DFT results

| crystal | symmetry | system | method | remark | result |
|---|---|---|---|---|---|
| trigonal InAl<sub>2</sub>N<sub>3</sub> | P3m1 | pressurized to 4.5 GPa | r2SCAN | - | mean atomic volume 11.8 Å^3/atom |
| 2H-WSe2 | P63/mmc | holes | PBEsol on HSE06 bands + spin-orbit coupling | - | drift mobility at 300 K 390 cm²/Vs; weighted carrier mobility at 300 K 290 cm²/Vs; D(300 K) 10 cm²/s; transport lifetime τ<sub>tr</sub> at 300 K 150 fs; percent of resistivity from LA and TA phonons (rounded to the nearest 5%) 30; conductivity mass (300 K) 0.70 m₀ |
| a-Si<sub>0.6</sub>La<sub>0.24</sub>B<sub>0.16</sub>O<sub>0.81</sub>N<sub>0.66</sub> | - | - | r2SCAN+rVV10 | a learned potential made the glass | electronic contribution to the dielectric constant 3.55; static dielectric constant (electronic + ionic) 11.2 |
| orthorhombic La<sub>2</sub>MgS<sub>4</sub> | Pnma | for T = 300 K | r2SCAN+rVV10 | - | frequency at 50% cumulative lattice thermal conductivity for 100 nm grains 45 cm^-1; frequency at 90% cumulative lattice thermal conductivity for 100 nm grains 126 cm^-1 |
| GaCrF4 | C2/c | - | r2SCAN+U | - | gallium electric field gradient (V<sub>zz</sub>) -4.31 ×10²¹ V/m²; η of the EFG at Ga 0.41; modulus of the gallium nuclear quadrupole coupling e²Qq/h 17.8 MHz; highest Ga NQR frequency 9.15 MHz; chromium electric field gradient (V<sub>zz</sub>) -3.27 ×10²¹ V/m²; η of the EFG at Cr 0.06 |
| monoclinic CuGa(SO<sub>4</sub>)<sub>2</sub> | C2/m | - | r2SCAN | - | ΔE<sub>f</sub> -1.41 eV/atom |
| tetragonal La<sub>2</sub>Hf<sub>2</sub>O<sub>5</sub>Te<sub>2</sub> | I4/mmm | - | r2SCAN+rVV10 | - | avg. on-site spring constant k of La 168 N/m; avg. on-site spring constant k of Hf 366 N/m; avg. on-site spring constant k of O 177 N/m; avg. on-site spring constant k of Te 103 N/m |
| thortveitite-type scandium pyrogermanate | - | - | HSE06 | - | computed band gap E<sub>g</sub> 6.36 eV |
| orthorhombic InNb<sub>2</sub>S<sub>4</sub> | Imm2 | - | r2SCAN | - | interband imaginary permittivity ε″ at 3 eV 13; interband imaginary permittivity ε″ at 5 eV 12 |
| CsMgPO4·6H2O | F-43m | - | r2SCAN + spin-orbit coupling | - | valence-band spin-splitting energy 0.00 meV; conduction-band spin splitting 0.00 meV |
| CaCo4In6 | I-42m | - | r2SCAN | - | computed band gap E<sub>g</sub> 0.00 eV |
| rhombohedral Hf<sub>2</sub>CSb | R-3m | - | r2SCAN | - | centre of gravity of the occupied Sb 5p states with respect to the Fermi energy -3.50 eV |